Simulation summary

[DFT-PBE] MoTc2Si (space group Fm-3m): formation energy = -0.3 eV per atom
[DFT-r2SCAN] tetragonal GdIrPt (space group P4_122, tetragonal): formation energy = -1.0 eV per atom
[DFT-r2SCAN] hexagonal BaB2C6 (space group P6/mmm, hexagonal): formation energy = -0.3 eV per atom
[PET-OMAD-S (machine-learned potential)] YLu2B6 (space group R-3m): formation energy = -0.6 eV per atom
[WC] cubic TiTaMo2 (space group Fm-3m, cubic) (remark: doubtful: it includes the strain energy of another functional's geometry): formation energy = -0.1 eV per atom
[r2SCAN+rVV10] AgScS2 (space group R-3m): formation energy = -1.4 eV per atom
[DFT-r2SCAN] orthorhombic titanium(IV) oxybromide (space group Imm2, orthorhombic): formation energy = -2.0 eV per atom
[DFT-r2SCAN] tetragonal MnFeAsO6 (space group P-42_1m, tetragonal): formation energy = -1.6 eV per atom
[DFT-r2SCAN] B2 NiAl (space group Pm-3m): formation energy = -0.7 eV per atom [experimental value: formation enthalpy = -28.3 kcal/mol (CsCl type, 298 K)]
[revTPSS] CuS2 (space group Pa-3) (remark: doubtful: it includes the strain energy of another functional's geometry): formation energy = -0.1 eV per atom
[DFT-PBE] cubic CaPb3 (space group Pm-3m, cubic): formation energy = -0.3 eV per atom
[DFT-PBEsol] ThCr2Si2-type SrCo2Si2: formation energy = -0.6 eV per atom